DFT-r2SCAN predicts that monoclinic Cd3SbCl3 in Pm has a direction-averaged hole mass mh (harmonic mean) of 0.269 m_e and a maximum zone-centre vibrational frequency of the computational cell of 240.9 cm^-1. AMSET without the carriers' screening of phonons (r²SCAN's bands fitted to HSE06's, with spin-orbit coupling) predicts that In4Te2S in Pnnm (temperature: 300, bands: hse06, carriers: electrons, doping: 19) has a S (AMSET, ne = 10¹⁹ cm⁻³, T = 300 K) of -218 uV/K, an n-type PF_max at 300 K calculated with AMSET of 9.9 μW/(cm K²), an AMSET power factor at 300 K and optimal electron doping along the most favourable axis of 14.2 μW/(cm K²), a ratio of the maximum n-type power factor along the best axis to the worst-axis power factor at the same carrier concentration (AMSET, 300 K) of 2.9 and a peak n-type ZT at 300 K with an assumed lattice thermal conductivity of 0.23. DFT-r2SCAN gives orthorhombic Cu10Au2In3Bi in Pmmm a cell volume per atom of 15.2 Å³ per atom. DFT-r2SCAN gives tetragonal LaMgPdSi2 in I-4m2 a Mg quadrupolar coupling constant CQ (absolute value) of 2.26 MHz, a highest ν_NQR(Mg) of 0.678 MHz, a Pd-site Vzz of -3.02 ×10²¹ V/m², an asymmetry parameter of the electric field gradient at Pd of 0.00, a Pd quadrupolar coupling constant CQ (absolute value) of 48.1 MHz and a highest ν_NQR(Pd) of 14.4 MHz. SevenNet-l3i5 (machine-learned potential) predicts that Zr2Fe2Al in Immm (-1.5% uniaxial strain along [100]) has a lowest zone-centre optic mode frequency (negative when imaginary) of 126.4 cm^-1. DFT-r2SCAN gives tetragonal LiYSe2 in I41/amd a theoretical min. direct gap of 2.014 eV. r²SCAN+rVV10 predicts that γ-GeTe in Pnma has a κph,a (300 K, r2SCAN BTE) of 0.92 W/(m K), a lattice thermal cond. κ_latt ∥ b (T = 300 K, r2SCAN, Boltzmann eq.) of 6.18 W/(m K), a c-axis lattice thermal conductivity at 300 K from the Boltzmann transport equation with r2SCAN of 2.48 W/(m K), a phonon mean-free-path at a normalised accumulated thermal conductivity of 0.5 at 300 K (Peierls–Boltzmann equation, r²SCAN) of 22.0 nm, a direction-averaged phonon thermal conductivity of the isotopically pure crystal at 300 K from the Boltzmann transport equation with r2SCAN of 3.34 W/(m K) and a four-phonon contribution to the total scattering rate of heat-carrying phonons at 300 K (BTE, r2SCAN) of 19.0 %. Experiment gives GeTe (R3m) a thermal conductivity of 7 W/(m K) (300 K). DFT-r2SCAN predicts that Cu3(P2O7)2 in P-1 has a CBM effective mass of 6.10 m_e. r²SCAN+rVV10 gives a WS2/PtTe2 van der Waals heterostructure an E_bind of 15.87 meV Å⁻², a vdW gap width of 3.587 angstrom and an interface dipole potential step of 0.031 eV. PET-MAD (a learned potential that was trained on r²SCAN), at its own relaxed structure and not DFT's predicts that alpha-MoO3 in Pnma has a formation energy of -2.03 eV per atom. In experiments on it, the formation enthalpy is -756 kJ/mol (298 K). DFT-r2SCAN predicts that tetragonal LaPd3Si in P4mm has a theoretical bandgap of 0.00 eV. r²SCAN+rVV10 predicts that AuTe2S in P-1 has an electronic density of states N(EF) with SO coupling of 0.33 per eV per atom. HSE06+D3 predicts that rhombohedral aluminum selenide in R-3m has a magnetic moment per atom of 0.00 Bohr magnetons per atom. r²SCAN+SOC gives Hf2ZrTaSi2 in Fmm2 (remark: doubtful: it includes the strain energy of another functional's geometry) a formation energy of -0.75 eV per atom. DFT-HSE06 gives rhombohedral LuInSe2 in R3m (-1% isotropic strain within the (0001) plane) a theoretical min. direct gap of 2.328 eV, a strain energy per atom of 1.407 meV atom⁻¹ and an avg. in-plane stress (+ = tension) of -0.820 GPa. DFT-r2SCAN gives ZrTi4N in C2/c a first-neighbor distance r(Ti–N) of 2.06 angstrom and a first-neighbor distance r(Zr–Ti) of 2.95 angstrom. HISS+SOC predicts that rhombohedral ordered Cd0.2Zn0.8Se0.8Te0.2 (11-20) in R3m (4.1-Å-thick slab) (remark: doubtful: it includes the strain energy of another functional's geometry) has a surface energy γ of 0.23 J m⁻². DFT (LDA) gives orthorhombic Ir7Pt in Fmm2 (uniaxial strain ε = +3% along [001]) a DOS within ~0.2 eV of EF of 1.354 states/eV per atom. HSE06 with r²SCAN's spin-orbit shift predicts that a PbBi2Te4/WSe2 van der Waals heterostructure has a theoretical Eg(WSe2) of 1.72 eV. r²SCAN+U gives hexagonal RbV3F9 in P6/mmm a V-3d N(EF) per eV per V atom of 1.07 and a F-2p N(EF) per eV per F atom of 0.042. DFT-HSE06 predicts that orthorhombic Zr3AlN in Cmcm (uniaxial strain ε = +3% along [001]) has a theoretical bandgap of 0.00 eV. r²SCAN+rVV10 gives tetragonal Ag2ZnSiTe4 in I-42m a bulk elastic modulus of 50 GPa. DFT-r2SCAN predicts that LaCo2SnN in Cmcm has a first-neighbor distance r(Co–N) of 1.76 angstrom, a first-neighbor distance r(Co–Sn) of 2.60 angstrom and a first-neighbor distance r(La–N) of 2.74 angstrom. DFT-r2SCAN gives Mg14NbBi in P-6m2 a niobium 4d occupation number per atom of 5.3, an occupied Nb 4d band centre relative to EF of -1.20 eV, a bismuth 6s occupation number per atom of 1.9, an occupied Bi 6s band centre relative to EF of -11.53 eV, a bismuth 6p occupation number per atom of 4.7 and an occupied Bi 6p band centre relative to EF of -3.38 eV.